crystal & symmetry & functional & result \\
\hline
tetragonal Ca1 Cu1 O4 Sn1 & I4mm, tetragonal & SevenNet-l3i5 (machine-learned potential) & unit-cell volume (14 atoms) 169.1 Å³; volume per atom 12.08 Å³ \\
hexagonal Al2 Cr1 N2 Ti3 & P6$_{3}$/mmc, hexagonal & r²SCAN & unit-cell volume 407.4 Å³; number of atoms in the cell 32 \\
NaIn2GaF6 & Fm-3m & r²SCAN & unit-cell volume 591.8 Å³; number of atoms in the cell 40 \\
Nb & Im-3m & EAM (force field) & unit-cell volume (2 atoms) 36.20 Å³; volume per atom 18.10 Å³ \\
β-cobalt & - & GGA-PBEsol & unit-cell volume (4 atoms) 41.54 Å³; volume per atom 10.39 Å³ \\
Fe3SnAl2 & P4/mmm & PET-OMat-S (machine-learned potential) & unit-cell volume 77.95 Å³; number of atoms in the cell 6 \\
tetragonal ordered Ga$_{0.875}$Al$_{0.125}$N & P$\bar{4}$m2, tetragonal & GGA-PBEsol & unit-cell volume 180.2 Å³; number of atoms in the cell 16 \\
SnGe3C6 & R3m & rVV10 & unit-cell volume (hexagonal axes) 368.2 Å³; number of atoms in the cell 30; volume per atom 12.27 Å³ \\
triclinic Cr2 Li4 O7 Tc1 & P1, triclinic & r²SCAN+rVV10 & unit-cell volume 120.7 Å³; number of formula units Z 1 \\
orthorhombic ordered Ta$_{0.5}$Nb$_{0.5}$O$_{2}$ & Cmmm, orthorhombic & GGA-PBEsol & unit-cell volume 140.1 Å³; number of atoms in the cell 12 \\
triclinic C$_{14}$H$_{10}$Al$_{2}$Cl$_{4}$O$_{4}$ & P$\bar{1}$, triclinic & HSE06+D3(BJ) & unit-cell volume (34 atoms) 446.9 Å³ \\
In4PAs3 & Pm & TPSS & unit-cell volume 228.1 Å³; number of atoms in the cell 8 \\
β-brass (CuZn) & - & LAK & unit-cell volume (2 atoms) 26.40 Å³; volume per atom 13.20 Å³ \\
orthorhombic C4 Hf1 Nb1 Ta2 & Pmmm, orthorhombic & PET-OMAD-S (machine-learned potential) & unit-cell volume 89.87 Å³; number of atoms in the cell 8 \\
cubic Bi30 Ge1 In32 Te1 & P$\bar{4}$3m, cubic & r²SCAN+rVV10 & unit-cell volume (Z = 1) 2399 Å³; volume per atom 37.48 Å³ \\
tetragonal Cu1 Ti1 Zr1 & P4/mmm, tetragonal & SevenNet-l3i5 (machine-learned potential) & unit-cell volume (Z = 2) 104.8 Å³ \\
tetragonal Ba1 Sr2 Zn1 & P4mm, tetragonal & r²SCAN & unit-cell volume (4 atoms) 177.4 Å³; volume per atom 44.34 Å³ \\
orthorhombic Cd3 Hg1 S2 Se2 & Pmm2, orthorhombic & mBEEF & unit-cell volume 220.8 Å³; number of formula units Z 1 \\
hexagonal Bi1 K4 Na2 Sb1 & P$\bar{6}$m2, hexagonal & r²SCAN & unit-cell volume (Z = 1) 308.1 Å³; volume per atom 38.51 Å³ \\
trigonal Ag3 Ir1 Pt6 & P3m1, trigonal & HSE & unit-cell volume 155.9 Å³; number of formula units Z 1 \\
trigonal Hg2 Se1 Te1 & P3m1, trigonal & PBEsol+U & unit-cell volume 126.7 Å³; number of formula units Z 1 \\
trigonal Al1 Cu2 In1 O4 & P$\bar{3}$m1, trigonal & PBE+D3 & unit-cell volume 95.82 Å³; number of formula units Z 1 \\
orthorhombic Ag3 La1 Sr2 & Cmmm, orthorhombic & r²SCAN & unit-cell volume (24 atoms) 697.4 Å³ \\
monoclinic Ca1 Sb6 Y5 & C2/m, monoclinic & r²SCAN+rVV10 & unit-cell volume 717.8 Å³; number of formula units Z 2 \\
monoclinic Hf1 Si3 Ti2 & C2, monoclinic & r²SCAN & unit-cell volume (Z = 4) 372.9 Å³; volume per atom 15.54 Å³ \\
monoclinic N4 Sb1 Sc1 Zn2 & Pm, monoclinic & r²SCAN+rVV10 & unit-cell volume (8 atoms) 94.24 Å³ \\
trigonal Pt3 S3 Se7 V2 & P3m1, trigonal & rev-vdW-DF2 & unit-cell volume 298.8 Å³; number of formula units Z 1; volume per atom 19.92 Å³ \\
Cs5AuI4 & I4/mmm & LDA & unit-cell volume 1005 Å³; number of formula units Z 2 \\
monoclinic As4 Ca3 Zn2 & C2/m, monoclinic & PET-OMat-S (machine-learned potential) & unit-cell volume 408.1 Å³; number of formula units Z 2 \\
YAlSe3 & P3m1 & MACE-MPA-0+D3(BJ) (machine-learned potential) & unit-cell volume (5 atoms) 132.1 Å³ \\
rhombohedral Bi1 Cd1 Ga1 Te1 & R3m, rhombohedral & r²SCAN & unit-cell volume (hexagonal axes) 402.9 Å³; number of atoms in the cell 12; volume per atom 33.58 Å³ \\
monoclinic WSeS (tungsten sulfoselenide) & C2/m, monoclinic & r²SCAN+D3(BJ) & unit-cell volume (Z = 8) 464.1 Å³ \\